DFT results

r2SCAN+rVV10 gives YbMg2Bi2 [P-3m1] an electrons per atom (filled shells, Yb 5d) of 1.6, an electrons per atom (filled shells, Yb 4f) of 13.9, a band centre from the Fermi level (filled shells, Yb 4f) of -0.27 eV, an electrons per atom (filled shells, Bi 6s) of 1.7, a band centre from the Fermi level (filled shells, Bi 6s) of -11.73 eV and an electrons per atom (filled shells, Bi 6p) of 4.5. r2SCAN+rVV10 gives Rb3CeAc2Te6 [C2/m] an electrons per atom (filled shells, Ac 5f) of 0.4, a band centre from the valence band top (filled shells, Ac 5f) of -2.64 eV, an electrons per atom (filled shells, Te 5s) of 1.7, a band centre from the valence band top (filled shells, Te 5s) of -10.21 eV, an electrons per atom (filled shells, Te 5p) of 4.8 and a band centre from the valence band top (filled shells, Te 5p) of -1.87 eV.